According to DFT (r2SCAN), ScVRu2 intermetallic (space group Fm-3m, No. 225) has a volume-normalised absorption cross-section of a small spherical particle in water over 400–700 nm of 7.9 μm²/μm³ and a volume-normalised absorption cross-section of a small spherical particle in water over 700–1350 nm of 2.5 μm²/μm³.

At the DFT (r2SCAN) level, Sc3Zn3Ga2 intermetallic (space group Cmcm, No. 63) shows a volume-normalised absorption cross-section of a small spherical particle in water over 400–700 nm of 20 μm²/μm³ and a volume-normalised absorption cross-section of a small spherical particle in water over 700–1350 nm of 5.3 μm²/μm³.

At the DFT (r2SCAN) level, the magnesium palladium silver germanide MgPdAgGe (space group F-43m, No. 216) shows a volume-normalised absorption cross-section of a small spherical particle in water over 400–700 nm of 15 μm²/μm³ and a volume-normalised absorption cross-section of a small spherical particle in water over 700–1350 nm of 9.4 μm²/μm³.

According to DFT (r2SCAN), La3Ni4Ge4 (space group Immm) has a volume-normalised absorption cross-section of a small spherical particle in water over 400–700 nm of 19 μm²/μm³ and a volume-normalised absorption cross-section of a small spherical particle in water over 700–1350 nm of 7.5 μm²/μm³.

At the DFT (r2SCAN) level, Sc2InAl (space group I4/mmm) shows a volume-normalised absorption cross-section of a small spherical particle in water over 400–700 nm of 15 μm²/μm³ and a volume-normalised absorption cross-section of a small spherical particle in water over 700–1350 nm of 7.1 μm²/μm³.

At the r2SCAN+rVV10 level, MgBi2 (space group Cmcm) shows a volume-normalised absorption cross-section of a small spherical particle in water over 400–700 nm of 15 μm²/μm³ and a volume-normalised absorption cross-section of a small spherical particle in water over 700–1350 nm of 3.8 μm²/μm³.

According to DFT (r2SCAN), CaMgPt2Al intermetallic (space group I-4m2, No. 119) has a volume-normalised absorption cross-section of a small spherical particle in water over 400–700 nm of 25 μm²/μm³ and a volume-normalised absorption cross-section of a small spherical particle in water over 700–1350 nm of 5.9 μm²/μm³.

At the DFT (r2SCAN) level, the praseodymium iridium germanide PrIr2Ge2 (space group P4/nmm, No. 129) shows a volume-normalised absorption cross-section of a small spherical particle in water over 400–700 nm of 18 μm²/μm³ and a volume-normalised absorption cross-section of a small spherical particle in water over 700–1350 nm of 5.4 μm²/μm³.

At the DFT (r2SCAN) level, PtZn2Al6 intermetallic (space group Immm, No. 71) shows a volume-normalised absorption cross-section of a small spherical particle in water over 400–700 nm of 8.2 μm²/μm³ and a volume-normalised absorption cross-section of a small spherical particle in water over 700–1350 nm of 9.2 μm²/μm³.

According to DFT (r2SCAN), Mg2Pd2Zn intermetallic (space group Immm, No. 71) has a volume-normalised absorption cross-section of a small spherical particle in water over 400–700 nm of 24 μm²/μm³ and a volume-normalised absorption cross-section of a small spherical particle in water over 700–1350 nm of 5.3 μm²/μm³.

At the DFT (r2SCAN) level, the palladium platinum antimonide Pd3PtSb2 (space group Cmc2_1, No. 36) shows a volume-normalised absorption cross-section of a small spherical particle in water over 400–700 nm of 17 μm²/μm³ and a volume-normalised absorption cross-section of a small spherical particle in water over 700–1350 nm of 4.2 μm²/μm³.

At the DFT (r2SCAN) level, SrCaGa intermetallic (space group Pnma, No. 62) shows a volume-normalised absorption cross-section of a small spherical particle in water over 400–700 nm of 45 μm²/μm³ and a volume-normalised absorption cross-section of a small spherical particle in water over 700–1350 nm of 6.6 μm²/μm³.

According to r2SCAN+rVV10, the lanthanum tin phosphide La5Sn2P2 (space group Cmce, No. 64) has a volume-normalised absorption cross-section of a small spherical particle in water over 400–700 nm of 15 μm²/μm³ and a volume-normalised absorption cross-section of a small spherical particle in water over 700–1350 nm of 8.0 μm²/μm³.

According to DFT (r2SCAN), MgZrCuAu intermetallic (space group F-43m, No. 216) has a volume-normalised absorption cross-section of a small spherical particle in water over 400–700 nm of 22 μm²/μm³ and a volume-normalised absorption cross-section of a small spherical particle in water over 700–1350 nm of 6.2 μm²/μm³.

At the DFT (r2SCAN) level, BaMg2Al intermetallic (space group Cmcm, No. 63) shows a volume-normalised absorption cross-section of a small spherical particle in water over 400–700 nm of 17 μm²/μm³ and a volume-normalised absorption cross-section of a small spherical particle in water over 700–1350 nm of 5.4 μm²/μm³.

According to DFT (r2SCAN), the calcium rhodium gallium germanide CaRh2GaGe (space group I4mm, No. 107) has a volume-normalised absorption cross-section of a small spherical particle in water over 400–700 nm of 18 μm²/μm³ and a volume-normalised absorption cross-section of a small spherical particle in water over 700–1350 nm of 6.9 μm²/μm³.